Calculated properties

crystal, symmetry, system, functional, remark, result, measured
Ba2Au3Al4Sn, P-4m2, -, DFT-r2SCAN, -, ε_2^inter(0.5 eV) 77; ε_2^inter(0.75 eV) 42; ε_2^inter(1 eV) 31; ε_2^inter(1.25 eV) 23; ε_2^inter(1.5 eV) 21; ε_2^inter(2 eV) 17, -
C10H10O4Te2, P-1, -, rVV10, doubtful, electron effective mass 1.58 m₀, -
SrMgZn2In, Imm2, -, DFT-r2SCAN, -, average QTAIM atomic volume of Sr 20.5 Å^3; average QTAIM atomic volume of Mg 8.4 Å^3; average QTAIM atomic volume of Zn 26.1 Å^3; average QTAIM atomic volume of In 37.3 Å^3, -
tetragonal Zn5Pt4Pd, P4/mmm, -, DFT-r2SCAN, -, Pd 4d partial density of states at the Fermi level per eV per Pd atom 0.10; Pt 5d partial density of states at the Fermi level per eV per Pt atom 0.16; Zn 3d partial density of states at the Fermi level per eV per Zn atom 0.008, -
orthorhombic CdAs, Pbca, -, r²SCAN+rVV10, -, density 6.61 g/cm3; energy above the lowest-energy combination of other phases -1 meV/atom; cohesive energy E_c 2.34 eV atom⁻¹, density = 6.63 g/cm³ (orthorhombic)
LaHfIr, P4/nmm, -, DFT-r2SCAN, -, G 18.7 GPa; tensile modulus 52.8 GPa; Poisson's coefficient ν 0.41; density 11.5 g/cm3; bulk modulus B 102 GPa; A^U 3.5, -
L21 ZnNi2Ge, -, -, DFT-r2SCAN, -, DOS(E_F) 0.44 per eV per atom, -
tetragonal Pt12TiSc3, P4/mmm, -, DFT-r2SCAN, -, bulk modulus B_0 228 GPa, -
triclinic UP2O7, P1, -, r²SCAN+U, -, elastic stiffness constant C45 -0.2 GPa; elastic stiffness constant C46 0.2 GPa; elastic stiffness constant C56 0.4 GPa, -
monoclinic RuSr2Na3O6, C2/m, -, DFT-r2SCAN, -, absolute value of the nuclear quadrupole coupling constant of ruthenium 16.1 MHz; max. NQR freq. (Ru) 4.50 MHz, -
Sc2PAs, P4/mmm, "Sb substituting for As, 1 in 8", r²SCAN-L, -, density of states within about 0.4 eV of the Fermi energy 0.121 states/eV per atom, -
PdSi2P3, Imm2, -, "PBEsol+DMFT at 600 K with a fixed double counting, paramagnetic", -, band gap of the paramagnetic state from DMFT 0.0 eV; correlation-induced mass enhancement calculated with DMFT 1.03; DMFT Sommerfeld coefficient per mole of formula units 1.7 mJ/(mol K²); maximum instantaneous local moment along a single axis (DMFT) 0.75 Bohr magnetons; largest screened local moment along one axis from paramagnetic DMFT 0.02 Bohr magnetons, -